Calculated properties

Task: estimate the PET-OMat-S (machine-learned potential) result for Cs2LaBiS4 in P2/m.
Answer: unit cell volume 257.1 Å³, number of atoms in the cell 8 and volume per atom 32.14 Å³

Task: estimate the DFT (PBEsol) result for ordered LaIn0.5Al0.5 in P4/mmm, #123.
Answer: unit cell volume (4 atoms) 111.9 Å³ and volume per atom 27.97 Å³

Task: estimate the HSEsol result for Ta4WCr in P4/mmm.
Answer: unit cell volume 97.34 Å³ and number of atoms in the cell 6

Task: estimate the DFT (PBEsol) result for TiCuAl in Imma.
Answer: unit cell volume 170.4 Å³ and number of formula units Z 4

Q: What does DFT (PBEsol) give for ZnInAsSe in R3m?
A: The unit cell volume (hexagonal axes) is 306.1 Å³, the number of atoms in the cell is 12 and the volume per atom is 25.51 Å³.

Q: What does DFT-LDA give for Ga3Al3AsSb5 in P3m1, #156?
A: The unit cell volume (12 atoms) is 328.3 Å³.

Q: What does PBE+U give for Be3Gd2Zn3Sb3 in P-62m?
A: The unit cell volume (Z = 1) is 219.3 Å³ and the volume per atom is 19.94 Å³.

Task: estimate the DFT (PBEsol) result for MoO3 in Pm-3m (remark: doubtful: two programs disagree under PBEsol).
Answer: unit cell volume 54.45 Å³, number of formula units Z 1 and volume per atom 13.61 Å³